ErS (P63/mmc, No. 194) | DFT-PBEsol (remark: another spin order may be lower) | total magnetization per formula unit: 2.19 μ_B
FeGa (R-3m, No. 166) | DFT (r2SCAN) | total magnetization per formula unit: 2.35 μ_B
FeCoNi (P3m1, No. 156) | DFT-PBEsol (remark: another spin order may be lower) | total magnetization per formula unit: 4.71 μ_B
Na6CrFeSi2C2O14 (Pm) | MGGAC (remark: not the ground state) | total magnetization per formula unit: 8.00 μ_B
Cs3Pu2Br9 (P-3m1) | r2SCAN+U | total magnetization per formula unit: 0.00 μ_B
TaNb5Co4Ni2 (Imm2, No. 44) | DFT (r2SCAN) (remark: another spin order may be lower) | total magnetization per formula unit: 4.21 μ_B
AlW3O8 (P-1) | r2SCAN+U | total magnetization per formula unit: 0.00 μ_B
AgZn2BS4 (I-4, No. 82) | r2SCANh | total magnetization per formula unit: 0.00 μ_B
DyP (Fm-3m, No. 225) | DFT-PBEsol (remark: 4f moments left out) | total magnetization per formula unit: 0.00 μ_B
RaCa7Zr12O32 (Cm, No. 8) | DFT (r2SCAN) | total magnetization per formula unit: 0.00 μ_B
RbLiMn3O6 (C2, No. 5) | r2SCAN+rVV10 (remark: another spin order may be lower) | total magnetization per formula unit: 5.00 μ_B
MnAu2O4 (I41/a, No. 88) | r2SCAN+U | total magnetization per formula unit: 0.00 μ_B
LiVPt6 (P4/mmm, No. 123) | DFT (r2SCAN) | total magnetization per formula unit: 0.00 μ_B
BaMnPtO6 (P312, No. 149) | r2SCAN+rVV10 (remark: other calculations of this phase find no net moment) | total magnetization per formula unit: 1.00 μ_B
Eu2Ag6Zn3In8 (R-3m, No. 166) | DFT (r2SCAN) | total magnetization per formula unit: 0.00 μ_B
LiScSiO4 (Pnma, No. 62) | hybrid DFT (HSE06) | total magnetization per formula unit: 0.00 μ_B
NdRu2Ge2 (I4/mmm, No. 139) | DFT (r2SCAN) (remark: 4f moments left out) | total magnetization per formula unit: 0.00 μ_B
Ni2Ta4S7O5 (Amm2, No. 38) | r2SCAN+rVV10 (remark: another spin order may be lower) | total magnetization per formula unit: 1.03 μ_B
Gd2H4S (R-3m, No. 166) | DFT (r2SCAN) | total magnetization per formula unit: 0.00 μ_B
Hg2CdSe2S (Cmc21, No. 36) | r2SCAN+rVV10 | total magnetization per formula unit: 0.00 μ_B
Ba2Ca2Ti2O7(O2) (Pc) | DFT (r2SCAN) | total magnetization per formula unit: 0.00 μ_B
SrNiGe (Pnma) | DFT (r2SCAN) | total magnetization per formula unit: 0.00 μ_B
WMoN4 (F-43m, No. 216) | DFT (r2SCAN) | total magnetization per formula unit: 0.00 μ_B
CdMoTeO6 (P-421m) | DFT (r2SCAN) | total magnetization per formula unit: 0.00 μ_B